DFT results

Q: What does PET-MAD-S 1.6 (machine-learned potential) give for Ga$_{4}$LiNa$_{3}$S$_{8}$ (P$\bar{4}$, No. 81)?
A: The cell volume V is 357.6 Å³, the number of atoms in the cell is 16 and the volume per atom is 22.35 Å³.

Task: estimate the DFT (r2SCAN) result for AgAlNiTi (F$\bar{4}$3m, No. 216).
Answer: cell volume V (Z = 4) 229.2 Å³

Task: estimate the r2SCAN+rVV10 result for Rb4Bi2Si2O7(CO3)2 (C2).
Answer: cell volume V 703.8 Å³ and number of atoms in the cell 46

Q: What does r2SCAN+D4 give for HfAu (P4/nmm)?
A: The cell volume V is 76.64 Å³, the number of atoms in the cell is 4 and the volume per atom is 19.16 Å³.

Q: What does hybrid DFT (HSE06) give for F$_{6}$TaTl (R$\bar{3}$m, No. 166)?
A: The cell volume V (hexagonal axes) is 446.9 Å³ and the number of formula units Z is 3.

Q: What does r2SCAN+rVV10 give for La$_{2}$NdTe$_{6}$Tl$_{3}$ (C2/m, No. 12)?
A: The cell volume V is 884.2 Å³, the number of atoms in the cell is 24 and the volume per atom is 36.84 Å³.

Task: estimate the DFT (r2SCAN) result for Au$_{3}$Ba$_{3}$Zn$_{2}$ (Cmcm, No. 63).
Answer: cell volume V (32 atoms) 914.6 Å³ and volume per atom 28.58 Å³

Q: What does rigid-ion Morse (force field) give for NiO$_{2}$Zn (P1, No. 1) (remark: doubtful: it relaxed to a cell whose proportions differ from the given one's by over 8%)?
A: The cell volume V is 86.83 Å³ and the number of atoms in the cell is 8.

Task: estimate the DFT (r2SCAN) result for strontium carbonate (R3m, No. 160).
Answer: cell volume V (hexagonal axes) 192.6 Å³, number of formula units Z 3 and volume per atom 12.84 Å³

Q: What does hybrid DFT (HSE06) give for BiO$_{2}$PPd$_{2}$Y$_{2}$ (P4mm, No. 99)?
A: The cell volume V (8 atoms) is 149.0 Å³.

Task: estimate the r2SCANh result for InLuO$_{3}$ (P6$_{3}$cm, No. 185).
Answer: cell volume V (30 atoms) 403.8 Å³

Task: estimate the hybrid DFT (HSE06) result for CaLi$_{2}$Pb$_{2}$Y (C2/m, No. 12).
Answer: cell volume V (Z = 2) 301.1 Å³

Q: What does r2SCAN+rVV10 give for TlI-type thallous bromide?
A: The cell volume V (Z = 4) is 261.4 Å³.

Q: What does DFT (r2SCAN) give for silver copper selenide (Pnma, No. 62)?
A: The cell volume V (12 atoms) is 230.5 Å³.

Q: What does r2SCAN+rVV10 give for C$_{18}$H$_{24}$CuN$_{2}$O$_{12}$ (P$\bar{1}$, No. 2)?
A: The cell volume V (57 atoms) is 496.5 Å³.

Task: estimate the r2SCAN+rVV10 result for BiIrO$_{6}$Sc (P4$_{2}$nm, No. 102).
Answer: cell volume V 221.6 Å³, number of atoms in the cell 18 and volume per atom 12.31 Å³

Q: What does r2SCAN+rVV10 give for MgPRbSe$_{4}$ (I222, No. 23)?
A: The cell volume V (Z = 2) is 432.0 Å³ and the volume per atom is 30.86 Å³.

Q: What does PET-OMat-S (machine-learned potential) give for HfS$_{8}$Zr$_{3}$ (Cmmm, No. 65) (remark: doubtful: it relaxed to a cell whose proportions differ from the given one's by over 8%)?
A: The cell volume V is 489.2 Å³ and the number of formula units Z is 2.

Q: What does DFT-PBE give for Sr3WP4 (I-43m)?
A: The cell volume V is 419.2 Å³, the number of atoms in the cell is 16 and the volume per atom is 26.20 Å³.

Task: estimate the r2SCAN+rVV10 result for AgBaLiTe$_{2}$ (I$\bar{4}$m2, No. 119).
Answer: cell volume V (10 atoms) 287.8 Å³ and volume per atom 28.78 Å³

Q: What does revTPSS give for NaMgBi (P4/nmm)?
A: The cell volume V (6 atoms) is 174.0 Å³ and the volume per atom is 29.00 Å³.

Task: estimate the DFT (r2SCAN) result for O$_{16}$TiZr$_{7}$ (P1, No. 1).
Answer: cell volume V 271.0 Å³, number of formula units Z 1 and volume per atom 11.29 Å³

Q: What does r2SCAN+D3(BJ) give for BrHTeTi (R3m, No. 160)?
A: The cell volume V (hexagonal axes, 12 atoms) is 224.3 Å³.

Q: What does DFT-PBE give for PtSiV (F$\bar{4}$3m, No. 216)?
A: The cell volume V (12 atoms) is 198.0 Å³.

Task: estimate the DFT (r2SCAN) result for CaZrN2 (P4/nmm).
Answer: cell volume V (8 atoms) 128.8 Å³

Q: What does DFT-PBEsol give for Al$_{2}$NbTi (P4/mmm, No. 123)?
A: The cell volume V (4 atoms) is 64.00 Å³.

Q: What does DFT (r2SCAN) give for Mo$_{4}$TaTiW$_{2}$ (P4/mmm, No. 123)?
A: The cell volume V (8 atoms) is 127.3 Å³.

Q: What does DFT-PBEsol give for La$_{4}$O$_{10}$PbSn (P2/m, No. 10)?
A: The cell volume V (Z = 1) is 218.2 Å³.

Task: estimate the DFT-PBEsol result for MoFe3Al6Si2 (P4/nmm).
Answer: cell volume V 306.2 Å³, number of atoms in the cell 24 and volume per atom 12.76 Å³

Q: What does PBE+U give for Ag$_{3}$F$_{8}$FeLi$_{2}$ (R$\bar{3}$m, No. 166)?
A: The cell volume V (hexagonal axes, 42 atoms) is 578.3 Å³.

Q: What does hybrid DFT (HSE06) give for NaBaP3O9 (P212121)?
A: The cell volume V (Z = 4) is 808.1 Å³.

Task: estimate the DFT (r2SCAN) result for Au$_{3}$Sn$_{5}$Sr$_{2}$ (Ibam, No. 72).
Answer: cell volume V 1052 Å³ and number of formula units Z 4